Formula, Symmetry, Theory, Remark, Total spin moment [μB per formula unit]
Ba2B2O5, P-1, PBEsol, -, 0.00
MnFeGe2, P6/mmm, r2SCAN, -, 0.07
Ti2Cr2AlGa11, Fmm2, r2SCAN, another spin order may be lower, 4.6
Zr2InPbC, P-3m1, r²SCAN+rVV10, -, 0.00